DFT results

r2SCAN meta-GGA run on CaIrAl5 (space group P4/mmm, #123) finished: imaginary dielectric function ε_2 (interband only) at 0.5 eV = 36, imaginary dielectric function ε_2 (interband only) at 0.75 eV = 35, imaginary dielectric function ε_2 (interband only) at 1 eV = 26, imaginary dielectric function ε_2 (interband only) at 1.25 eV = 26, imaginary dielectric function ε_2 (interband only) at 1.5 eV = 24, imaginary dielectric function ε_2 (interband only) at 2 eV = 30
r2SCAN+rVV10 run on NbSe2 (space group R-3m, #166) finished: imaginary dielectric function ε_2 (interband only) at 0.5 eV = 16, imaginary dielectric function ε_2 (interband only) at 0.75 eV = 14, imaginary dielectric function ε_2 (interband only) at 1 eV = 17, imaginary dielectric function ε_2 (interband only) at 1.25 eV = 13, imaginary dielectric function ε_2 (interband only) at 1.5 eV = 7.2, imaginary dielectric function ε_2 (interband only) at 2 eV = 3.7
r2SCAN meta-GGA run on Sc4GeC2Bi (space group P-6m2, #187) finished: imaginary dielectric function ε_2 (interband only) at 3 eV = 9.9, imaginary dielectric function ε_2 (interband only) at 5 eV = 8.6
r2SCAN meta-GGA run on Rh3Sn (space group I4/mmm, #139) finished: imaginary dielectric function ε_2 (interband only) at 3 eV = 16, imaginary dielectric function ε_2 (interband only) at 5 eV = 5.8
r2SCAN meta-GGA run on ordered LaIn0.5Ga1.5 (space group Fmmm, #69) finished: imaginary dielectric function ε_2 (interband only) at 3 eV = 14, imaginary dielectric function ε_2 (interband only) at 5 eV = 8.8
r2SCAN meta-GGA run on Y2RhPt (space group P4/mmm) finished: imaginary dielectric function ε_2 (interband only) at 0.5 eV = 47, imaginary dielectric function ε_2 (interband only) at 0.75 eV = 26, imaginary dielectric function ε_2 (interband only) at 1 eV = 19, imaginary dielectric function ε_2 (interband only) at 1.25 eV = 16, imaginary dielectric function ε_2 (interband only) at 1.5 eV = 15, imaginary dielectric function ε_2 (interband only) at 2 eV = 9.6
r2SCAN meta-GGA run on BaRu2Ga2B (space group P4/mmm, #123) finished: imaginary dielectric function ε_2 (interband only) at 0.5 eV = 15, imaginary dielectric function ε_2 (interband only) at 0.75 eV = 15, imaginary dielectric function ε_2 (interband only) at 1 eV = 17, imaginary dielectric function ε_2 (interband only) at 1.25 eV = 13, imaginary dielectric function ε_2 (interband only) at 1.5 eV = 10, imaginary dielectric function ε_2 (interband only) at 2 eV = 13
r2SCAN meta-GGA run on HfNi4Au (space group F-43m, #216) finished: imaginary dielectric function ε_2 (interband only) at 0.5 eV = 51, imaginary dielectric function ε_2 (interband only) at 0.75 eV = 90, imaginary dielectric function ε_2 (interband only) at 1 eV = 55, imaginary dielectric function ε_2 (interband only) at 1.25 eV = 49, imaginary dielectric function ε_2 (interband only) at 1.5 eV = 36, imaginary dielectric function ε_2 (interband only) at 2 eV = 23
r2SCAN meta-GGA run on Cu2PtGa (space group Pmmn, #59) finished: imaginary dielectric function ε_2 (interband only) at 0.5 eV = 61, imaginary dielectric function ε_2 (interband only) at 0.75 eV = 38, imaginary dielectric function ε_2 (interband only) at 1 eV = 28, imaginary dielectric function ε_2 (interband only) at 1.25 eV = 24, imaginary dielectric function ε_2 (interband only) at 1.5 eV = 17, imaginary dielectric function ε_2 (interband only) at 2 eV = 13
r2SCAN meta-GGA run on Au2InTe (space group P4/mmm, #123) finished: imaginary dielectric function ε_2 (interband only) at 3 eV = 9.5, imaginary dielectric function ε_2 (interband only) at 5 eV = 3.7
r2SCAN meta-GGA run on IrAl2 (space group Pnma, #62) finished: imaginary dielectric function ε_2 (interband only) at 0.5 eV = 16, imaginary dielectric function ε_2 (interband only) at 0.75 eV = 11, imaginary dielectric function ε_2 (interband only) at 1 eV = 11, imaginary dielectric function ε_2 (interband only) at 1.25 eV = 11, imaginary dielectric function ε_2 (interband only) at 1.5 eV = 8.9, imaginary dielectric function ε_2 (interband only) at 2 eV = 10
r2SCAN meta-GGA run on Co4N (space group Pm-3m, #221) finished: imaginary dielectric function ε_2 (interband only) at 3 eV = 14, imaginary dielectric function ε_2 (interband only) at 5 eV = 8.3
r2SCAN+rVV10 run on TlSn2Cl6 (space group C2/m, #12) finished: imaginary dielectric function ε_2 (interband only) at 0.5 eV = 0.00, imaginary dielectric function ε_2 (interband only) at 0.75 eV = 0.00, imaginary dielectric function ε_2 (interband only) at 1 eV = 0.00, imaginary dielectric function ε_2 (interband only) at 1.25 eV = 0.05, imaginary dielectric function ε_2 (interband only) at 1.5 eV = 0.22, imaginary dielectric function ε_2 (interband only) at 2 eV = 0.04
r2SCAN meta-GGA run on VRhIrGa (space group I-4m2, #119) finished: imaginary dielectric function ε_2 (interband only) at 0.5 eV = 37, imaginary dielectric function ε_2 (interband only) at 0.75 eV = 23, imaginary dielectric function ε_2 (interband only) at 1 eV = 25, imaginary dielectric function ε_2 (interband only) at 1.25 eV = 25, imaginary dielectric function ε_2 (interband only) at 1.5 eV = 25, imaginary dielectric function ε_2 (interband only) at 2 eV = 31
r2SCAN meta-GGA run on Nb2VAlB8 (space group P6/mmm, #191) finished: imaginary dielectric function ε_2 (interband only) at 0.5 eV = 63, imaginary dielectric function ε_2 (interband only) at 0.75 eV = 37, imaginary dielectric function ε_2 (interband only) at 1 eV = 24, imaginary dielectric function ε_2 (interband only) at 1.25 eV = 26, imaginary dielectric function ε_2 (interband only) at 1.5 eV = 25, imaginary dielectric function ε_2 (interband only) at 2 eV = 20
r2SCAN meta-GGA run on Co8PdS8 (space group Fm-3m) finished: imaginary dielectric function ε_2 (interband only) at 0.5 eV = 53, imaginary dielectric function ε_2 (interband only) at 0.75 eV = 57, imaginary dielectric function ε_2 (interband only) at 1 eV = 39, imaginary dielectric function ε_2 (interband only) at 1.25 eV = 33, imaginary dielectric function ε_2 (interband only) at 1.5 eV = 25, imaginary dielectric function ε_2 (interband only) at 2 eV = 22
r2SCAN meta-GGA run on Sc3GeTe2 (space group C2/c, #15) finished: imaginary dielectric function ε_2 (interband only) at 0.5 eV = 3.2, imaginary dielectric function ε_2 (interband only) at 0.75 eV = 5.6, imaginary dielectric function ε_2 (interband only) at 1 eV = 4.8, imaginary dielectric function ε_2 (interband only) at 1.25 eV = 8.4, imaginary dielectric function ε_2 (interband only) at 1.5 eV = 11, imaginary dielectric function ε_2 (interband only) at 2 eV = 11
r2SCAN meta-GGA run on V6CrSi (space group Amm2, #38) finished: imaginary dielectric function ε_2 (interband only) at 3 eV = 24, imaginary dielectric function ε_2 (interband only) at 5 eV = 10
r2SCAN meta-GGA run on Ba2Ru2As2N (space group C2/m, #12) finished: imaginary dielectric function ε_2 (interband only) at 3 eV = 10, imaginary dielectric function ε_2 (interband only) at 5 eV = 5.4
r2SCAN meta-GGA run on ScCoGa2 (space group Pnma) finished: imaginary dielectric function ε_2 (interband only) at 3 eV = 12, imaginary dielectric function ε_2 (interband only) at 5 eV = 11
r2SCAN meta-GGA run on Ca2PdAu3Ga4 (space group P-4m2) finished: imaginary dielectric function ε_2 (interband only) at 3 eV = 5.2, imaginary dielectric function ε_2 (interband only) at 5 eV = 6.0
r2SCAN+rVV10 run on CuZn2SnSe4 (space group I-42m, #121) finished: imaginary dielectric function ε_2 (interband only) at 3 eV = 5.3, imaginary dielectric function ε_2 (interband only) at 5 eV = 7.9
r2SCAN meta-GGA run on Mg4Al3 (space group C2/m, #12) finished: imaginary dielectric function ε_2 (interband only) at 0.5 eV = 132, imaginary dielectric function ε_2 (interband only) at 0.75 eV = 66, imaginary dielectric function ε_2 (interband only) at 1 eV = 58, imaginary dielectric function ε_2 (interband only) at 1.25 eV = 37, imaginary dielectric function ε_2 (interband only) at 1.5 eV = 45, imaginary dielectric function ε_2 (interband only) at 2 eV = 22
r2SCAN meta-GGA run on Cu2AuGa (space group P4/mmm, #123) finished: imaginary dielectric function ε_2 (interband only) at 0.5 eV = 37, imaginary dielectric function ε_2 (interband only) at 0.75 eV = 15, imaginary dielectric function ε_2 (interband only) at 1 eV = 9.6, imaginary dielectric function ε_2 (interband only) at 1.25 eV = 7.9, imaginary dielectric function ε_2 (interband only) at 1.5 eV = 8.9, imaginary dielectric function ε_2 (interband only) at 2 eV = 13
r2SCAN meta-GGA run on TaMnRu2 (space group Fm-3m, #225) finished: imaginary dielectric function ε_2 (interband only) at 3 eV = 27, imaginary dielectric function ε_2 (interband only) at 5 eV = 14
r2SCAN meta-GGA run on Pd3Cu2Zn (space group P-3m1, #164) finished: imaginary dielectric function ε_2 (interband only) at 3 eV = 9.8, imaginary dielectric function ε_2 (interband only) at 5 eV = 5.2
r2SCAN meta-GGA run on Ti4AuC2S (space group P-6m2, #187) finished: imaginary dielectric function ε_2 (interband only) at 3 eV = 12, imaginary dielectric function ε_2 (interband only) at 5 eV = 11
r2SCAN meta-GGA run on Zr10GeSb6 (space group P-31m, #162) finished: imaginary dielectric function ε_2 (interband only) at 3 eV = 12, imaginary dielectric function ε_2 (interband only) at 5 eV = 12
r2SCAN meta-GGA run on LaZn5 (space group P6/mmm, #191) finished: imaginary dielectric function ε_2 (interband only) at 0.5 eV = 65, imaginary dielectric function ε_2 (interband only) at 0.75 eV = 33, imaginary dielectric function ε_2 (interband only) at 1 eV = 32, imaginary dielectric function ε_2 (interband only) at 1.25 eV = 33, imaginary dielectric function ε_2 (interband only) at 1.5 eV = 33, imaginary dielectric function ε_2 (interband only) at 2 eV = 28
r2SCAN meta-GGA run on Ba3Pd8Bi (space group R3m, #160) finished: imaginary dielectric function ε_2 (interband only) at 0.5 eV = 42, imaginary dielectric function ε_2 (interband only) at 0.75 eV = 26, imaginary dielectric function ε_2 (interband only) at 1 eV = 23, imaginary dielectric function ε_2 (interband only) at 1.25 eV = 20, imaginary dielectric function ε_2 (interband only) at 1.5 eV = 20, imaginary dielectric function ε_2 (interband only) at 2 eV = 17
r2SCAN meta-GGA run on Cu2Ag5 (space group I4/mmm, #139) finished: imaginary dielectric function ε_2 (interband only) at 3 eV = 3.0, imaginary dielectric function ε_2 (interband only) at 5 eV = 4.0
r2SCAN meta-GGA run on La2Ni2Zn (space group C2/c, #15) finished: imaginary dielectric function ε_2 (interband only) at 0.5 eV = 85, imaginary dielectric function ε_2 (interband only) at 0.75 eV = 55, imaginary dielectric function ε_2 (interband only) at 1 eV = 42, imaginary dielectric function ε_2 (interband only) at 1.25 eV = 37, imaginary dielectric function ε_2 (interband only) at 1.5 eV = 31, imaginary dielectric function ε_2 (interband only) at 2 eV = 22